Simulation summary

DFT-r2SCAN predicts that Sc8Ge3SbTe4 (R-3m) has an unscreened plasma energy of the conduction electrons of 2.67 eV, a smallest eigenvalue of the unscreened plasma frequency tensor of 2.53 eV, a lowest plasmon excitation energy of 0.60 eV, a width of the transparency window above the plasmon of 0.06 eV, a fraction of incident sunlight absorbed by an opaque specimen of 58 % and a light transmittance τ_v of a 10 nm layer of 35 %.
r2SCAN+rVV10 predicts that CaAlC (R-3m) has an unscreened plasma energy of the conduction electrons of 2.31 eV, a smallest eigenvalue of the unscreened plasma frequency tensor of 0.99 eV, a lowest plasmon excitation energy of 15.49 eV, a fraction of incident sunlight absorbed by an opaque specimen of 66 %, a light transmittance τ_v of a 10 nm layer of 64 % and a hyperbolic bandwidth of 0.24 eV.
DFT-r2SCAN gives Ca3Mg5Ag (P-62m) an unscreened plasma energy of the conduction electrons of 5.27 eV, a smallest eigenvalue of the unscreened plasma frequency tensor of 5.12 eV, a lowest plasmon excitation energy of 9.85 eV, a −Re(ε)/Im(ε) at a wavelength of 633 nm of 1.3, a fraction of incident sunlight absorbed by an opaque specimen of 20 % and a light transmittance τ_v of a 10 nm layer of 42 %.
DFT-r2SCAN predicts that GaZr4N2S (P-6m2) has an unscreened plasma energy of the conduction electrons of 4.09 eV, a smallest eigenvalue of the unscreened plasma frequency tensor of 2.30 eV, a lowest plasmon excitation energy of 16.22 eV, a −Re(ε)/Im(ε) at a wavelength of 633 nm of 0.07, a fraction of incident sunlight absorbed by an opaque specimen of 41 % and a light transmittance τ_v of a 10 nm layer of 26 %.
DFT-r2SCAN predicts that Y4Mg7Si6 (C2/m) has an unscreened plasma energy of the conduction electrons of 2.35 eV, a smallest eigenvalue of the unscreened plasma frequency tensor of 1.73 eV, a lowest plasmon excitation energy of 14.10 eV, a fraction of incident sunlight absorbed by an opaque specimen of 51 %, a light transmittance τ_v of a 10 nm layer of 23 % and a hyperbolic bandwidth of 0.00 eV.
DFT-r2SCAN predicts that Mg3HfRh4 (P4/mmm) has an unscreened plasma energy of the conduction electrons of 5.25 eV, a smallest eigenvalue of the unscreened plasma frequency tensor of 5.17 eV, a lowest plasmon excitation energy of 14.94 eV, a −Re(ε)/Im(ε) at a wavelength of 633 nm of 0.14, a fraction of incident sunlight absorbed by an opaque specimen of 40 % and a light transmittance τ_v of a 10 nm layer of 26 %.
DFT-r2SCAN gives La3Ag4Zn4 (Immm) an unscreened plasma energy of the conduction electrons of 3.96 eV, a smallest eigenvalue of the unscreened plasma frequency tensor of 3.72 eV, a lowest plasmon excitation energy of 10.88 eV, a −Re(ε)/Im(ε) at a wavelength of 633 nm of 0.84, a fraction of incident sunlight absorbed by an opaque specimen of 30 % and a light transmittance τ_v of a 10 nm layer of 37 %.
DFT-r2SCAN predicts that SrAl(PO4)2 (P-3m1) has an unscreened plasma energy of the conduction electrons of 1.33 eV, a smallest eigenvalue of the unscreened plasma frequency tensor of 1.26 eV, a lowest plasmon excitation energy of 1.32 eV, a width of the transparency window above the plasmon of 7.62 eV, a fraction of incident sunlight absorbed by an opaque specimen of 80 % and a light transmittance τ_v of a 10 nm layer of 93 %.
DFT-r2SCAN predicts that ZrAgZn (P63/mmc) has an unscreened plasma energy of the conduction electrons of 4.66 eV, a smallest eigenvalue of the unscreened plasma frequency tensor of 2.64 eV, a lowest plasmon excitation energy of 13.90 eV, a −Re(ε)/Im(ε) at a wavelength of 633 nm of 0.40, a fraction of incident sunlight absorbed by an opaque specimen of 37 % and a light transmittance τ_v of a 10 nm layer of 18 %.
DFT-r2SCAN predicts that ZrTa6Sn6 (P6/mmm) has an unscreened plasma energy of the conduction electrons of 2.90 eV, a smallest eigenvalue of the unscreened plasma frequency tensor of 2.51 eV, a lowest plasmon excitation energy of 17.59 eV, a fraction of incident sunlight absorbed by an opaque specimen of 45 %, a light transmittance τ_v of a 10 nm layer of 23 % and a hyperbolic bandwidth of 0.00 eV.
DFT-r2SCAN predicts that SrCaMgIn (F-43m) has an unscreened plasma energy of the conduction electrons of 4.34 eV, a lowest plasmon excitation energy of 9.97 eV, a −Re(ε)/Im(ε) at a wavelength of 633 nm of 0.28, a fraction of incident sunlight absorbed by an opaque specimen of 38 %, a light transmittance τ_v of a 10 nm layer of 26 % and an average interband ε₂ between 800 and 2500 nm of 26.
DFT-r2SCAN gives In5GaBi (P4/mmm) an unscreened plasma energy of the conduction electrons of 7.52 eV, a smallest eigenvalue of the unscreened plasma frequency tensor of 6.73 eV, a lowest plasmon excitation energy of 11.36 eV, a −Re(ε)/Im(ε) at a wavelength of 633 nm of 1.6, a fraction of incident sunlight absorbed by an opaque specimen of 16 % and a light transmittance τ_v of a 10 nm layer of 16 %.
DFT-r2SCAN predicts that Pd3BiSb (C2/m) has an unscreened plasma energy of the conduction electrons of 4.58 eV, a smallest eigenvalue of the unscreened plasma frequency tensor of 4.11 eV, a lowest plasmon excitation energy of 13.13 eV, a −Re(ε)/Im(ε) at a wavelength of 633 nm of 0.46, a fraction of incident sunlight absorbed by an opaque specimen of 35 % and a light transmittance τ_v of a 10 nm layer of 28 %.
DFT-r2SCAN gives CaPt3As (P4/nmm) an unscreened plasma energy of the conduction electrons of 3.71 eV, a smallest eigenvalue of the unscreened plasma frequency tensor of 3.56 eV, a lowest plasmon excitation energy of 13.36 eV, a −Re(ε)/Im(ε) at a wavelength of 633 nm of 0.04, a fraction of incident sunlight absorbed by an opaque specimen of 43 % and a light transmittance τ_v of a 10 nm layer of 22 %.
r2SCAN+rVV10 predicts that La4SeS3 (Pm-3m) has an unscreened plasma energy of the conduction electrons of 5.70 eV, a lowest plasmon excitation energy of 11.75 eV, a −Re(ε)/Im(ε) at a wavelength of 633 nm of 1.4, a fraction of incident sunlight absorbed by an opaque specimen of 38 %, a light transmittance τ_v of a 10 nm layer of 76 % and an average interband ε₂ between 800 and 2500 nm of 3.6.
DFT-r2SCAN gives Co2RhAl3 (P4/mmm) an unscreened plasma energy of the conduction electrons of 4.13 eV, a smallest eigenvalue of the unscreened plasma frequency tensor of 3.21 eV, a lowest plasmon excitation energy of 20.59 eV, a fraction of incident sunlight absorbed by an opaque specimen of 47 %, a light transmittance τ_v of a 10 nm layer of 31 % and a hyperbolic bandwidth of 0.00 eV.
DFT-r2SCAN gives Pd7GaAs2Te2 (I4/mmm) an unscreened plasma energy of the conduction electrons of 4.78 eV, a smallest eigenvalue of the unscreened plasma frequency tensor of 1.80 eV, a lowest plasmon excitation energy of 15.39 eV, a −Re(ε)/Im(ε) at a wavelength of 633 nm of 0.61, a fraction of incident sunlight absorbed by an opaque specimen of 32 % and a light transmittance τ_v of a 10 nm layer of 23 %.
DFT-r2SCAN gives L21 ScCu2Al an unscreened plasma energy of the conduction electrons of 5.14 eV, a lowest plasmon excitation energy of 14.61 eV, a −Re(ε)/Im(ε) at a wavelength of 633 nm of 0.37, a fraction of incident sunlight absorbed by an opaque specimen of 45 %, a light transmittance τ_v of a 10 nm layer of 39 % and an average interband ε₂ between 800 and 2500 nm of 21.
DFT-r2SCAN predicts that NiAl (C2/m) has an unscreened plasma energy of the conduction electrons of 4.95 eV, a smallest eigenvalue of the unscreened plasma frequency tensor of 3.78 eV, a lowest plasmon excitation energy of 18.12 eV, a fraction of incident sunlight absorbed by an opaque specimen of 46 %, a light transmittance τ_v of a 10 nm layer of 35 % and a hyperbolic bandwidth of 0.00 eV.
r2SCAN+U predicts that Sr4Ta3VO12 (Im-3m) has an unscreened plasma energy of the conduction electrons of 2.27 eV, a lowest plasmon excitation energy of 0.82 eV, a width of the transparency window above the plasmon of 0.42 eV, a −Re(ε)/Im(ε) at a wavelength of 633 nm of 0.62, a fraction of incident sunlight absorbed by an opaque specimen of 69 % and a light transmittance τ_v of a 10 nm layer of 84 %.
DFT-r2SCAN predicts that Mg5Rh4Cu (P4/mmm) has an unscreened plasma energy of the conduction electrons of 5.69 eV, a smallest eigenvalue of the unscreened plasma frequency tensor of 5.51 eV, a lowest plasmon excitation energy of 15.08 eV, a −Re(ε)/Im(ε) at a wavelength of 633 nm of 0.60, a fraction of incident sunlight absorbed by an opaque specimen of 31 % and a light transmittance τ_v of a 10 nm layer of 30 %.
r2SCAN+rVV10 gives Sc4Te4Se (C2/m) an unscreened plasma energy of the conduction electrons of 2.85 eV, a smallest eigenvalue of the unscreened plasma frequency tensor of 2.22 eV, a lowest plasmon excitation energy of 17.30 eV, a fraction of incident sunlight absorbed by an opaque specimen of 65 %, a light transmittance τ_v of a 10 nm layer of 44 % and a hyperbolic bandwidth of 0.00 eV.
DFT-r2SCAN predicts that Ba2Cu4GaGe3 (P-4m2) has an unscreened plasma energy of the conduction electrons of 4.71 eV, a smallest eigenvalue of the unscreened plasma frequency tensor of 3.67 eV, a lowest plasmon excitation energy of 12.24 eV, a −Re(ε)/Im(ε) at a wavelength of 633 nm of 0.57, a fraction of incident sunlight absorbed by an opaque specimen of 40 % and a light transmittance τ_v of a 10 nm layer of 44 %.
DFT-r2SCAN gives Sc6CuZn5 (Cmmm) an unscreened plasma energy of the conduction electrons of 4.43 eV, a smallest eigenvalue of the unscreened plasma frequency tensor of 4.33 eV, a lowest plasmon excitation energy of 13.32 eV, a fraction of incident sunlight absorbed by an opaque specimen of 48 %, a light transmittance τ_v of a 10 nm layer of 31 % and a hyperbolic bandwidth of 0.00 eV.